Au$_3$Ca$_3$Mg$_2$ (P6$_3$/mcm)
functional: DFT (r2SCAN)
number of interstitial electrons per formula unit: 0.02

AlIrSrTi (F$\bar{4}$3m)
functional: DFT-LDA
Voigt–Reuss–Hill shear modulus: 18.22 GPa
polycrystalline Young's modulus (Hill): 52.10 GPa
elastic constant C$_{11}$: 179.7 GPa
elastic constant C$_{12}$: 96.38 GPa
elastic constant C$_{44}$: 9.68 GPa

CdTe/HgMgTe (Hg fraction 0.5) interface, pseudomorphic on CdTe(001)
functional: HSE06 + SOC
conduction-band offset (second layer minus the first layer): -0.151 eV
valence-band offset (first layer minus the second layer): 0.049 eV
calculated E$_g$(first layer): 1.266 eV
calculated E$_g$(second layer): 1.164 eV

P6$_3$/mmc C(0001)/Cc Cu$_2$GeSe$_3$(010) contact
functional: r2SCAN+rVV10 with HSE06 band edges
remark: this method failed a lab check: a barrier's change between two metals on one substrate
φ$_{Bn}$: -0.12 eV
φ$_{Bp}$: 0.60 eV